Simulation summary

Task: estimate the HSE06 result for Mg2HgS3 (Fdd2).
Answer: calculated minimum vertical gap between the valence and conduction bands 2.75 eV

Task: estimate the HSE06 result for CuCr2O6 (P-1).
Answer: calculated minimum vertical gap between the valence and conduction bands 2.30 eV

Q: What does HSE06 give for Na2GdYSe4 (R-3m)?
A: The calculated minimum vertical gap between the valence and conduction bands is 2.71 eV.

Q: What does r²SCAN+rVV10 give for Rb2Ag2MgCl6 (R-3m)?
A: The calculated minimum vertical gap between the valence and conduction bands is 3.16 eV.

Task: estimate the HSE06 result for Sc2Te3 (R-3m).
Answer: calculated minimum vertical gap between the valence and conduction bands 1.91 eV, calculated band-gap energy (incl. SOC) 0.77 eV and calculated spin-orbit-corrected direct band-gap energy 1.57 eV

Task: estimate the HSE06 result for CoGaAlS4 (P4122).
Answer: calculated minimum vertical gap between the valence and conduction bands 2.27 eV

When Ca5Ga2Sb6 (Pbam) is measured, the optical gap is 0.43 eV (Ca5Ga2As6 type, optical absorption).
Task: estimate the HSE06 result for Ca5Ga2Sb6 (Pbam).
Answer: calculated minimum vertical gap between the valence and conduction bands 0.37 eV

Task: estimate the r²SCAN+U result for BaBe2VF8 (R-3).
Answer: calculated minimum vertical gap between the valence and conduction bands 3.71 eV

Q: What does r²SCAN+U give for BiVO3F (P21/c)?
A: The calculated minimum vertical gap between the valence and conduction bands is 1.78 eV and the calculated band-gap energy (incl. SOC) is 1.67 eV.

Q: What does r2SCAN give for Ca3SeS2 (P-3m1)?
A: The calculated minimum vertical gap between the valence and conduction bands is 3.32 eV.

Q: What does r²SCAN+rVV10 give for BiAuSc2O6 (C2/m)?
A: The calculated minimum vertical gap between the valence and conduction bands is 1.87 eV.

Task: estimate the HSE06 result for C9H16B10N2 (P-1).
Answer: calculated minimum vertical gap between the valence and conduction bands 4.79 eV and calculated band-gap energy (incl. SOC) 4.77 eV

Q: What does r²SCAN+U give for Cs2VF6 (Cmcm)?
A: The calculated minimum vertical gap between the valence and conduction bands is 1.46 eV.

Q: What does HSE06 give for PbCd2NpO6 (R3)?
A: The calculated minimum vertical gap between the valence and conduction bands is 2.95 eV.

Task: estimate the HSE06 result for YbZrSi2O7 (C2).
Answer: calculated minimum vertical gap between the valence and conduction bands 1.99 eV, calculated band-gap energy (incl. SOC) 1.45 eV and calculated spin-orbit-corrected direct band-gap energy 1.45 eV

In experiments on RuP4 (r, CdP4 type, P21/c), the band gap is 0.38 eV (powder, 300 to 500 K, thermal gap, twice the resistivity activation energy, resistivity vs temperature).
Q: What does HSE06 give for RuP4 (C2/c)?
A: The calculated minimum vertical gap between the valence and conduction bands is 1.70 eV and the calculated band-gap energy (incl. SOC) is 1.45 eV.